Task: estimate the HSE06 + SOC result for mobile electrons in LaPdAs (space group P6_3/mmc).
Answer: Seebeck coefficient at 600 K and a carrier concentration of 1e+20 cm⁻³ -16 uV/K and Seebeck coefficient at 600 K and a carrier concentration of 1e+21 cm⁻³ -73 uV/K

Task: estimate the r2SCAN + SOC result for mobile electrons in InAl2N3 (space group Cmc2_1).
Answer: Seebeck coefficient at 600 K and a carrier concentration of 1e+18 cm⁻³ -419 uV/K, Seebeck coefficient at 600 K and a carrier concentration of 1e+19 cm⁻³ -228 uV/K and Seebeck coefficient at 600 K and a carrier concentration of 1e+20 cm⁻³ -79 uV/K

Q: What does r2SCAN + SOC give for mobile holes (h⁺) in La3Si6N11 (space group P4bm)?
A: The Seebeck coefficient at 600 K and a carrier concentration of 1e+18 cm⁻³ is 637 uV/K, the Seebeck coefficient at 600 K and a carrier concentration of 1e+19 cm⁻³ is 440 uV/K, the Seebeck coefficient at 600 K and a carrier concentration of 1e+20 cm⁻³ is 245 uV/K and the Seebeck coefficient at 600 K and a carrier concentration of 1e+21 cm⁻³ is 78 uV/K.

Q: What does HSE06 + SOC give for mobile electrons in platinum pernitride (PtN2) (space group Pa-3)?
A: The Seebeck coefficient at 600 K and a carrier concentration of 1e+18 cm⁻³ is -791 uV/K, the Seebeck coefficient at 600 K and a carrier concentration of 1e+19 cm⁻³ is -593 uV/K, the Seebeck coefficient at 600 K and a carrier concentration of 1e+20 cm⁻³ is -400 uV/K and the Seebeck coefficient at 600 K and a carrier concentration of 1e+21 cm⁻³ is -231 uV/K.

Task: estimate the r2SCAN + SOC result for mobile holes (h⁺) in TlDyTe2 (space group R-3m) (remark: The undoped crystal's own electrons and holes change the coefficient by 10 μV/K or more up to 10¹⁸ per cm³ at 900 K, and the second set's often at heavier doping and lower temperature too. Those values hang on the gap, and on giving electrons and holes the same relaxation time. r2SCAN usually makes a gap too narrow. In the DFT code and without spin-orbit coupling, HSE06 gives these bands a gap of 0.95 eV).
Answer: Seebeck coefficient at 600 K and a carrier concentration of 1e+18 cm⁻³ 375 uV/K, Seebeck coefficient at 600 K and a carrier concentration of 1e+19 cm⁻³ 193 uV/K and Seebeck coefficient at 600 K and a carrier concentration of 1e+20 cm⁻³ 67 uV/K

Q: What does HSE06 + SOC give for mobile electrons in ordered Hf0.25Zr0.75O2 (space group I-42m)?
A: The Seebeck coefficient at 600 K and a carrier concentration of 1e+18 cm⁻³ is -588 uV/K, the Seebeck coefficient at 600 K and a carrier concentration of 1e+19 cm⁻³ is -391 uV/K, the Seebeck coefficient at 600 K and a carrier concentration of 1e+20 cm⁻³ is -206 uV/K and the Seebeck coefficient at 600 K and a carrier concentration of 1e+21 cm⁻³ is -108 uV/K.

Task: estimate the HSE06 + SOC result for mobile electrons in Ba3Si2As4 (space group C2/c).
Answer: Seebeck coefficient at 600 K and a carrier concentration of 1e+18 cm⁻³ -536 uV/K, Seebeck coefficient at 600 K and a carrier concentration of 1e+19 cm⁻³ -342 uV/K, Seebeck coefficient at 600 K and a carrier concentration of 1e+20 cm⁻³ -175 uV/K and Seebeck coefficient at 600 K and a carrier concentration of 1e+21 cm⁻³ -60 uV/K

Q: What does HSE06 + SOC give for mobile electrons in Al3BC (space group P6_3/mmc)?
A: The Seebeck coefficient at 600 K and a carrier concentration of 1e+18 cm⁻³ is -532 uV/K, the Seebeck coefficient at 600 K and a carrier concentration of 1e+19 cm⁻³ is -336 uV/K, the Seebeck coefficient at 600 K and a carrier concentration of 1e+20 cm⁻³ is -157 uV/K and the Seebeck coefficient at 600 K and a carrier concentration of 1e+21 cm⁻³ is -58 uV/K.

Task: estimate the HSE06 + SOC result for holes in Sr7H12Cl2 (space group P-6).
Answer: Seebeck coefficient at 600 K and a carrier concentration of 1e+18 cm⁻³ 784 uV/K, Seebeck coefficient at 600 K and a carrier concentration of 1e+19 cm⁻³ 586 uV/K, Seebeck coefficient at 600 K and a carrier concentration of 1e+20 cm⁻³ 387 uV/K and Seebeck coefficient at 600 K and a carrier concentration of 1e+21 cm⁻³ 189 uV/K

Q: What does HSE06 + SOC give for mobile holes (h⁺) in MgPdTeO6 (space group P-31c)?
A: The Seebeck coefficient at 600 K and a carrier concentration of 1e+18 cm⁻³ is 828 uV/K, the Seebeck coefficient at 600 K and a carrier concentration of 1e+19 cm⁻³ is 630 uV/K, the Seebeck coefficient at 600 K and a carrier concentration of 1e+20 cm⁻³ is 431 uV/K and the Seebeck coefficient at 600 K and a carrier concentration of 1e+21 cm⁻³ is 231 uV/K.

Q: What does HSE06 + SOC give for mobile holes (h⁺) in TlSe-type In0.5Ga0.5Te (space group I4/mcm)?
A: The Seebeck coefficient at 600 K and a carrier concentration of 1e+18 cm⁻³ is 29 uV/K, the Seebeck coefficient at 600 K and a carrier concentration of 1e+19 cm⁻³ is 60 uV/K and the Seebeck coefficient at 600 K and a carrier concentration of 1e+20 cm⁻³ is 111 uV/K.

Task: estimate the HSE06 + SOC result for mobile electrons in CsHS2O6F2 (space group C2/c).
Answer: Seebeck coefficient at 600 K and a carrier concentration of 1e+18 cm⁻³ -506 uV/K, Seebeck coefficient at 600 K and a carrier concentration of 1e+19 cm⁻³ -310 uV/K and Seebeck coefficient at 600 K and a carrier concentration of 1e+20 cm⁻³ -133 uV/K

Task: estimate the HSE06 + SOC result for mobile electrons in ordered Ga1.75Al0.25O3 (space group P-1).
Answer: Seebeck coefficient at 600 K and a carrier concentration of 1e+18 cm⁻³ -424 uV/K, Seebeck coefficient at 600 K and a carrier concentration of 1e+19 cm⁻³ -232 uV/K and Seebeck coefficient at 600 K and a carrier concentration of 1e+20 cm⁻³ -81 uV/K

Task: estimate the r2SCAN + SOC result for mobile holes (h⁺) in Ca2NI (space group P6_3/mmc).
Answer: Seebeck coefficient at 600 K and a carrier concentration of 1e+18 cm⁻³ 719 uV/K, Seebeck coefficient at 600 K and a carrier concentration of 1e+19 cm⁻³ 522 uV/K, Seebeck coefficient at 600 K and a carrier concentration of 1e+20 cm⁻³ 335 uV/K and Seebeck coefficient at 600 K and a carrier concentration of 1e+21 cm⁻³ 194 uV/K

Q: What does HSE06 + SOC give for electrons in NaY(BH4)4 (space group Cmcm)?
A: The Seebeck coefficient at 600 K and a carrier concentration of 1e+18 cm⁻³ is -628 uV/K, the Seebeck coefficient at 600 K and a carrier concentration of 1e+19 cm⁻³ is -430 uV/K, the Seebeck coefficient at 600 K and a carrier concentration of 1e+20 cm⁻³ is -236 uV/K and the Seebeck coefficient at 600 K and a carrier concentration of 1e+21 cm⁻³ is -79 uV/K.

Q: What does r2SCAN + SOC give for electrons in GaSiTe3 (space group P-31m) (remark: The undoped crystal's own electrons and holes change the coefficient by 10 μV/K or more up to 10¹⁸ per cm³ at 300 K, up to 10¹⁹ at 600 K and up to 10²⁰ at 900 K, and the second set's often at heavier doping and lower temperature too. Those values hang on the gap, and on giving electrons and holes the same relaxation time. r2SCAN usually makes a gap too narrow. HSE06 gives these bands a gap of 0.42 eV)?
A: The Seebeck coefficient at 600 K and a carrier concentration of 1e+18 cm⁻³ is -68 uV/K, the Seebeck coefficient at 600 K and a carrier concentration of 1e+19 cm⁻³ is -178 uV/K, the Seebeck coefficient at 600 K and a carrier concentration of 1e+20 cm⁻³ is -186 uV/K and the Seebeck coefficient at 600 K and a carrier concentration of 1e+21 cm⁻³ is -56 uV/K.